[r2SCAN] Ag2 Se2 Sr1 [I4/mmm]: distance to the convex hull = 75 meV per atom, cohesive energy = 3.47 eV/atom, theoretical density = 6.49 g cm⁻³
[r2SCAN+D3(BJ)-ATM] Ca1 F8 Zn3 [Cm], neutral vacancy on the F sublattice (VF) (site 2 of 8), 36-atom cell: theoretical widest band gap in the vicinity of the Fermi level = 2.720 eV, theoretical E_LUMO − E_HOMO = 0.751 eV
[PET-OMat-S (machine-learned potential)] Ca1 Pt2 Y1 [P4/mmm]: elastic constant C44 = 30.16 GPa, Poisson's ratio (Voigt–Reuss–Hill average) = 0.330, polycrystalline longitudinal elastic wave velocity v_l = 3.421 km/s, polycrystalline shear wave velocity = 1.723 km/s, Debye temperature Θ_D from the average sound velocity = 206.5 K
[r2SCAN] Ba2 Ga3 Ge1 Pd4 [P-4m2]: bare intraband plasma frequency ħω_p = 4.24 eV, lowest bare plasma energy over all polarisations = 2.40 eV, lowest-energy plasmon = 11.51 eV, plasmonic FOM (−Re ε/Im ε) at 633 nm = 0.88, solar absorptance of an opaque sample = 32 %, T_lum (film thickness 10 nm) = 39 %